Calculated properties

SrBa2YTe4 (P2/m)
functional: BEEF-vdW
unit cell volume: 308.8 Å³
number of atoms in the cell: 8

orthorhombic MgSiN2 (Pna21)
functional: PBE+D3(BJ)
unit cell volume (16 atoms): 170.8 Å³
volume per atom: 10.68 Å³

fluorite-type Ga2Pt (Fm-3m, cubic)
functional: GGA-PBE
unit cell volume (12 atoms): 218.7 Å³

cubic FeTa (Pm-3m, cubic)
functional: RPBE
unit cell volume (Z = 1): 29.55 Å³

tetragonal CuRbC2 (P4_2/mmc, tetragonal)
functional: GGA-PBEsol
unit cell volume (Z = 2): 196.4 Å³

rhombohedral TiZr3S8 (R-3m, rhombohedral)
functional: r2SCAN+rVV10
unit cell volume (hexagonal axes): 812.5 Å³
number of formula units Z: 3

hexagonal barium cyanamide (P6_3/mmc, hexagonal)
functional: GGA-PBEsol
unit cell volume: 154.9 Å³
number of atoms in the cell: 8
volume per atom: 19.36 Å³

rhombohedral Be2Cd5S6Se (R3m, rhombohedral)
functional: r2SCAN meta-GGA
unit cell volume (hexagonal axes, 42 atoms): 949.9 Å³
volume per atom: 22.62 Å³